{"formula": "Ti2Pt2SnSi", "sg": "Pm", "case": "C on Si's site, site 1a at 0.25 0 0.24, in the growth that favours it most", "xc": "r2SCAN with HSE06 band edges", "formation energy (E_F = E_g/2) [eV]": 4.70}
{"formula": "O₂RbSb", "sg": "C2/c", "xc": "r2SCAN shifted to the HSE06 gap", "refractive index extrapolated to infinite wavelength": 1.87, "high-frequency dielectric constant ε_∞": 3.51, "real refractive index (589 nm)": 1.93, "long-wavelength birefringence": 0.159, "refractive-index anisotropy at 589 nm": 0.179, "ν_d": 20}
{"formula": "Ge₄La₃Ni₂Pd₂", "sg": "Immm", "xc": "r²SCAN", "La 5d PDOS at E_F (states/eV/La atom)": 0.77, "La 4f PDOS at E_F (states/eV/La atom)": 0.089, "Ni 3d PDOS at E_F (states/eV/Ni atom)": 0.76, "Pd 4d PDOS at E_F (states/eV/Pd atom)": 0.22, "Ge 4s PDOS at E_F (states/eV/Ge atom)": 0.023, "Ge 4p PDOS at E_F (states/eV/Ge atom)": 0.51}
{"formula": "P₃PrSi", "sg": "Pna2₁", "case": "(110)-oriented surface, terminated by Pr over P, Pr, SiP, SiP₂, P, Si, 4 P, P and PrP₂, from the bulk band edges", "xc": "HSE", "remark": "4f levels left out", "valence band maximum below the vacuum level [eV]": 4.58}
{"formula": "PtZn/6H-SiC (0001̄) interface", "xc": "r²SCAN", "interfacial energy γ [J m-2]": 1.34}
{"formula": "Co₂PdSc₆", "sg": "Immm", "xc": "r²SCAN", "largest sphere-integrated spin magnetic moment [μ_B]": 0.56}
{"formula": "CaH2PbO2Br2", "sg": "Cm", "case": "(010) surface, 9.7 Å film", "xc": "r²SCAN", "geometric slab thickness excluding atomic radii [Å]": 8.695, "shortest nearest-neighbor distance [Å]": 0.959}
{"formula": "O₄Ta₂Zn", "sg": "P6₃/mmc", "xc": "HSE", "calculated smallest direct band-gap energy E_g,dir [eV]": 1.97, "calculated band gap in the presence of spin-orbit coupling [eV]": 1.35}
{"formula": "NNi₄Pd", "sg": "C2/c", "xc": "r²SCAN", "C_abs/V of a small sphere in water (400–700 nm) [μm²/μm³]": 17, "C_abs/V of a small sphere in water (700–1350 nm) [μm²/μm³]": 4.5}
{"formula": "SrCoNiSi2", "sg": "I-4m2", "xc": "r²SCAN", "plasma energy [eV]": 4.24, "RMS Fermi velocity [×10⁵ m/s]": 5.28, "ρ_0λ product [×10⁻¹⁶ Ω m²]": 15.1, "ω_p,min [eV]": 3.49, "largest principal plasma frequency [eV]": 4.57, "ρλ product along the best axis [×10⁻¹⁶ Ω m²]": 13.2}
{"formula": "Rh₃Zr₅", "sg": "P6₃/mcm", "xc": "r²SCAN", "lightness (L*)": 80, "a* value": 2, "yellowness (b*)": 5, "CIELAB chroma C*": 5}
{"formula": "Nb2B", "sg": "I4/mcm", "case": "(112) surface", "xc": "r²SCAN", "work function Φ [eV]": 3.17}